DFT results

[r²SCAN] LuMn6Ge6 [P6/mmm]: total magnetic moment = 0.00 μB per formula unit
[r2SCAN-L] orthorhombic FeAu3 [Pmmn] (remark: another spin order may be lower): total magnetic moment = 3.20 μB per formula unit
[HSE06] CdBeSe2 [I-42d]: total magnetic moment = 0.00 μB per formula unit
[r2SCAN+U] monoclinic Li2MnO2F [C2/m]: total magnetic moment = 0.00 μB per formula unit